According to r2SCAN, manganese nickel zinc nitride (Mn<sub>2</sub>NiZnN) (space group No. 123) has an electric field gradient (EFG) V<sub>zz</sub> at nitrogen nuclei of 1.85 ×10²¹ V/m², a nitrogen electric field gradient (EFG) asymmetry parameter of 0.82, a N NQCC (absolute value) of 0.914 MHz and a highest nuclear quadrupole resonance frequency of nitrogen of 0.873 MHz.